Simulation summary

| Formula | Space group | System | Functional | Remark | Result |
|---|---|---|---|---|---|
| δ′-SrSiO3 | P21/c | interstitial O, in the growth that favours it most | r2SCAN with HSE06 band edges | further charges may be stable | formation energy with Fermi level at valence band top (charge 0) 2.54 eV; formation energy with Fermi level at valence band top (charge -1) 5.30 eV; formation energy with Fermi level at valence band top (charge -2) 8.45 eV |
| monoclinic C₅H₉Cl₂O₃V | No. 15 | - | r2SCAN+rVV10 | - | mean Bader charge (V) 2.14 e; mean Bader charge (H) 0.05 e; mean Bader charge (C) 0.27 e; mean Bader charge (O) -0.94 e; mean Bader charge (Cl) -0.55 e |
| MgGa2Te4 | I-42m | at 600 K | r2SCAN+rVV10 | - | cubic forces at classical thermal displacements percent of harmonic 28; four phonon percent of heat carrying phonons scattering 17; tunnelling percent of conductivity 3 |
| monolayer MoTe2 on NbC(100) | - | - | r2SCAN+rVV10 | - | unrelaxed work of separation 0.797 J/m²; spacing 3.065 Å; work function of the contact 3.684 eV; change of vacuum level on adding the sheet 0.244 eV |
| tetragonal AuBa₂CuO₄ | No. 123 | - | PBEsol | - | lattice constant a 3.800 Å; lattice constant c 9.125 Å; density 7.550 g/cm³; mean distance to the nearest neighbour 2.131 Å; shortest distance from Cu to its first shell of neighbours 1.900 Å; longest distance from Cu to its first shell of neighbours 1.900 Å |
| orthorhombic AlPd₂ | No. 36 | on the lattice of Au2Al | HSE06 | doubtful: it relaxed to a cell whose proportions differ from the given one's by over 8% | lowest optical phonon at the zone centre (negative if imaginary) 61.31 cm⁻¹ |
| tetragonal RuV | No. 129 | - | LAK | - | density of states within about 0.2 eV of the Fermi level 0.772 states/eV per atom; mean Fermi velocity 3.889 10⁵ m/s |
| orthorhombic ScSnZr₂ | No. 63 | - | r²SCAN | - | absorption of a small sphere in water (400 to 700 nm) 16 μm²/μm³; absorption of a small sphere in water (700 to 1350 nm) 5.0 μm²/μm³ |
| TlGaSSe | R3m | - | HSE06+D3(BJ) | - | calculated smallest direct gap 0.769 eV; hole mass (harmonic mean over directions) 0.222 m_e |
| tetragonal As₂HfSi₂Ti | No. 99 | - | r²SCAN | - | resistivity times mean free path along worst axis 47.9 ×10⁻¹⁶ Ω m² |
| Ni6CuAl | P4/mmm | - | r²SCAN | - | nearest neighbours (Ni–Al) 2.48 Å; nearest neighbours (Ni–Cu) 2.48 Å; nearest neighbours (Ni–Ni) 2.48 Å |
| monoclinic CuFe₂Na₃O₆ | No. 12 | - | r2SCAN+U | - | shear modulus 79 GPa; Young's modulus 197 GPa |